{"compound": "fergusonite LuTaO₄", "space_group": "#15", "method": "WC", "volume of the conventional unit cell [Å³]": 281.2, "number of formula units Z": 4}
{"compound": "InSb₂Se", "space_group": "#8", "method": "r2SCAN+rVV10", "volume of the unit cell [Å³]": 457.9, "number of formula units Z": 4}
{"compound": "Ti₃MoSi₄C₈", "space_group": "#160", "method": "DFT-r2SCAN", "conventional cell volume (hexagonal axes) [Å³]": 560.6, "number of formula units Z": 3, "volume per atom [Å³]": 11.68}
{"compound": "Ti₂GaP", "space_group": "#63", "method": "PET-OMat-S (machine-learned potential)", "conventional cell volume (16 atoms) [Å³]": 257.7}
{"compound": "Hf₃VO₈", "space_group": "#115", "method": "DFT-PBE", "unit cell volume [Å³]": 131.4, "number of atoms in the cell": 12}
{"compound": "SrHf₂CoP₄", "space_group": "#12", "method": "DFT-r2SCAN", "conventional cell volume [Å³]": 626.6, "number of formula units Z": 4}
{"compound": "Mg₃BeC₂", "space_group": "#224", "method": "PET-MAD-S 1.6 (machine-learned potential)", "unit cell volume (Z = 2) [Å³]": 141.8}
{"compound": "NbCo₃Si₄", "space_group": "#146", "method": "DFT-r2SCAN", "unit-cell volume (hexagonal axes) [Å³]": 292.6, "number of atoms in the cell": 24}
{"compound": "Ti₅Si", "space_group": "#155", "method": "DFT-PBEsol", "volume of the unit cell (hexagonal axes, 18 atoms) [Å³]": 283.4}
{"compound": "HfBi", "space_group": "#63", "method": "r2SCAN+rVV10", "cell volume V (24 atoms) [Å³]": 582.7}
{"compound": "NiGa₂S₂Se₂", "space_group": "#5", "method": "SevenNet-l3i5 (machine-learned potential)", "unit cell volume [Å³]": 312.2, "number of atoms in the cell": 14, "volume per atom [Å³]": 22.30}
{"compound": "La₂InSe₄Cl", "space_group": "#55", "method": "r2SCAN+rVV10", "unit-cell volume [Å³]": 397.9, "number of formula units Z": 2}
{"compound": "SnO₂", "space_group": "#12", "method": "DFT-HSE06", "unit cell volume [Å³]": 334.4, "number of atoms in the cell": 24}
{"compound": "Cs3KBeBi2", "space_group": "R3m", "method": "DFT-PBEsol", "cell volume V (hexagonal axes, Z = 3) [Å³]": 1010}
{"compound": "Cs₂GeCl₆", "space_group": "#225", "method": "DFT-r2SCAN", "unit cell volume (Z = 4) [Å³]": 1106}
{"compound": "chalcopyrite MgSiP₂", "method": "SCAN", "unit-cell volume [Å³]": 331.2, "number of atoms in the cell": 16}
{"compound": "Pt13Cu3", "space_group": "Amm2", "method": "DFT-r2SCAN", "cell volume V (32 atoms) [Å³]": 469.8}
{"compound": "AsOF", "space_group": "#144", "method": "DFT-r2SCAN", "cell volume V (9 atoms) [Å³]": 187.6}
{"compound": "PdAu", "space_group": "#129", "method": "PET-OMAD-S (machine-learned potential)", "unit cell volume [Å³]": 62.84, "number of formula units Z": 2}
{"compound": "TaMnFe", "space_group": "#74", "method": "DFT-PBEsol", "unit cell volume (Z = 4) [Å³]": 149.5}
{"compound": "ZnH(OH)", "space_group": "#62", "method": "DFT-r2SCAN", "cell volume [Å³]": 158.7, "number of atoms in the cell": 16}
{"compound": "InGaN₂", "space_group": "#156", "method": "PET-OMAD-S (machine-learned potential)", "cell volume [Å³]": 161.1, "number of formula units Z": 3}
{"compound": "In₂SbAlP₃As", "space_group": "#6", "method": "DFT-PBEsol", "cell volume V (8 atoms) [Å³]": 198.8, "volume per atom [Å³]": 24.85}
{"compound": "Zn₂NCl", "space_group": "#33", "method": "DFT-r2SCAN", "volume of the unit cell [Å³]": 269.8, "number of atoms in the cell": 16, "volume per atom [Å³]": 16.86}
{"compound": "TaVFe", "space_group": "#125", "method": "DFT-r2SCAN", "cell volume (Z = 8) [Å³]": 338.4}
{"compound": "Mg₃Pt₃Cu₂", "space_group": "#71", "method": "DFT-r2SCAN", "cell volume [Å³]": 234.3, "number of formula units Z": 2}
{"compound": "LiAlSe₂", "space_group": "#122", "method": "DFT-PBEsol", "unit cell volume [Å³]": 366.2, "number of atoms in the cell": 16}
{"compound": "ordered In₀.₇₅Ga₀.₂₅P₀.₅As₀.₅", "space_group": "#25", "method": "PET-MAD-S 1.6 (machine-learned potential)", "unit cell volume (8 atoms) [Å³]": 204.9}
{"compound": "Ge3Bi2Se6", "space_group": "R3m", "method": "rev-vdW-DF2", "volume of the conventional unit cell (hexagonal axes) [Å³]": 850.5, "number of atoms in the cell": 33}
{"compound": "Ca₂HFBr₂", "space_group": "#115", "method": "optB88-vdW", "unit cell volume [Å³]": 119.0, "number of atoms in the cell": 6}
{"compound": "Ba2YBiO6", "space_group": "C2/m", "method": "r2SCAN+rVV10", "unit cell volume [Å³]": 314.0, "number of formula units Z": 2}
{"compound": "PtSSe", "space_group": "#166", "method": "r2SCAN+D3(BJ)", "volume of the conventional unit cell (hexagonal axes, 18 atoms) [Å³]": 364.3}